DFT results

cubic perovskite cesium germanium iodide by PBEsol (remark: doubtful: differences from other cells or methods may come from unequal k-meshes, smearings or other settings) => unit cell volume (5 atoms) 202.2 Å³
MgCd3Zn2Te5S in Cm, monoclinic by r2SCAN => volume of the conventional unit cell (Z = 2) 740.7 Å³
RhPt in R-3m, rhombohedral by vdW-DF-C09 => volume of the unit cell (hexagonal axes, Z = 3) 86.45 Å³, volume per atom 14.41 Å³
Ba2HgTe2 in P4/nmm, tetragonal by r2SCAN+rVV10 => conventional cell volume (10 atoms) 394.2 Å³
aluminum by r2SCAN => unit cell volume (4 atoms) 63.87 Å³
AlN in Fm-3m by optB88-vdW => unit cell volume (Z = 4) 67.10 Å³
Mg6SiSnGe in Imm2 by vdW-DF-cx => cell volume (Z = 2) 413.8 Å³
MgCdCu3Ga in P63mc by WC => unit cell volume 172.3 Å³, number of atoms in the cell 12
Ca3Ti2VN6 in P-1, triclinic by r2SCAN => cell volume 313.9 Å³, number of atoms in the cell 24
Sc5Te2 in C2/m, monoclinic by r2SCAN+rVV10 => volume of the unit cell 328.4 Å³, number of atoms in the cell 14, volume per atom 23.46 Å³
LiCoGe in P4/nmm by r2SCAN => unit cell volume 87.66 Å³, number of formula units Z 2
InGa4AlAs2N4 in P1 by PET-MAD-S 1.6 (machine-learned potential) => volume of the unit cell 177.8 Å³, number of formula units Z 1
La4Ga9Ge in Amm2 by PBEsol => unit cell volume (28 atoms) 605.4 Å³
Ti2FeRu3Rh2B2 in P2/m by r2SCAN => unit-cell volume 248.6 Å³, number of atoms in the cell 20
Ca4AlN in Cmcm, orthorhombic by r2SCAN+rVV10 => unit-cell volume (Z = 4) 622.1 Å³
PdPtS2 in Pmmm, orthorhombic by PBEsol => cell volume 73.40 Å³, number of formula units Z 1